| crystal | space group | theory | result |
|---|---|---|---|
| rhombohedral TiBr2 (titanium bromide) | R3m | HSE06+D3 | volume of the conventional unit cell (hexagonal axes, Z = 3) 205.0 Å³ |
| AgGaGeSe4 | I-4 | DFT-r2SCAN | unit cell volume (14 atoms) 357.4 Å³ |
| cubic HfO2 | Fm-3m | DFT-PBEsol | cell volume 126.5 Å³; number of formula units Z 4; volume per atom 10.54 Å³ |
| zinc-blende SiGe | - | DFT-PBE | volume of the conventional unit cell 175.3 Å³; number of formula units Z 4; volume per atom 21.91 Å³ |
| trigonal Hg6S5Se | P3m1 | PET-MAD-S 1.6 (machine-learned potential) | volume of the conventional unit cell (12 atoms) 320.7 Å³; volume per atom 26.73 Å³ |
| rock-salt RbBr | - | DFT-PBE | volume of the unit cell (8 atoms) 345.2 Å³; volume per atom 43.14 Å³ |
| anatase TiO2 | I41/amd | DFT-PBE | unit cell volume 140.0 Å³; number of formula units Z 4 |
| tetragonal Nb2Mo intermetallic | P4/mmm | BEEF-vdW | unit cell volume 103.8 Å³; number of atoms in the cell 6 |
| Mg3LuSc2N3O3 | C2/m | DFT-PBEsol | unit cell volume 261.4 Å³; number of atoms in the cell 24; volume per atom 10.89 Å³ |
| monoclinic Th2ICl7 | C2 | r2SCAN+rVV10 | unit cell volume 617.2 Å³; number of formula units Z 2 |
| orthorhombic AuAg intermetallic | Pmmn | MACE-MPA-0 (machine-learned potential) | cell volume V (4 atoms) 71.91 Å³ |
| tetragonal BaPbTa2S6 (barium lead tantalum sulfide) | P4/mmm | DFT-r2SCAN | volume of the conventional unit cell (Z = 1) 226.1 Å³ |
| CaS2 | Pa-3 | vdW-DF-C09 | unit-cell volume 284.3 Å³; number of formula units Z 4 |
| In2AlGaSbAs3 | Cm | DFT-PBEsol | conventional cell volume 428.7 Å³; number of atoms in the cell 16; volume per atom 26.79 Å³ |
| triclinic V2O5 (vanadium oxide) | P-1 | rVV10 | unit cell volume 184.5 Å³; number of formula units Z 2 |
| orthorhombic NiNaPO4 | Pnma | PBE+U | unit cell volume (Z = 4) 343.6 Å³; volume per atom 12.27 Å³ |
| hexagonal Ti3IrAgIn3 intermetallic | P-6 | PET-MAD-S 1.6 (machine-learned potential) | conventional cell volume 147.1 Å³; number of atoms in the cell 8 |
| tetragonal Rh2TiSn intermetallic | I4/mmm | revPBE+D3 | volume of the unit cell (Z = 2) 120.6 Å³ |
| triclinic Ca2Li2Br3Cl3 | P1 | DFT-PBEsol | cell volume V 250.0 Å³; number of formula units Z 1 |
| monoclinic Zr2GaC (zirconium gallium carbide) | C2/m | BEEF-vdW | cell volume (Z = 2) 136.4 Å³ |
| monoclinic MnAuCl4 (manganese gold chloride) | C2/c | r2SCAN+U+rVV10 | volume of the unit cell (Z = 4) 676.6 Å³ |
| cubic LaH2 | - | DFT-HSE06 | cell volume (Z = 4) 180.0 Å³ |
| orthorhombic HgZn3SSe2Te | Pmm2 | DFT-r2SCAN | cell volume 198.9 Å³; number of formula units Z 1; volume per atom 24.86 Å³ |
| tetragonal HfWCoSi2 (hafnium tungsten cobalt silicide) | I-4m2 | DFT-PBEsol | volume of the unit cell (Z = 2) 147.6 Å³ |